First-principles data

Compound & Symmetry & Case & Functional & Result \\
\hline
CaxSr1−xSnO3 (x = 0.875) & #62 & random solid solution & HSE06 & calculated band gap including spin-orbit coupling 4.08 eV; calculated direct band gap 4.29 eV; calculated bowing constant of the band gap 0.23 eV \\
monoclinic Hf2Al3Si2 & #12 & - & r²SCAN & nearest-neighbour spacing d(Si–Si) 2.34 angstrom; first-neighbor distance r(Al–Si) 2.52 angstrom; first-neighbor distance r(Hf–Si) 2.68 angstrom \\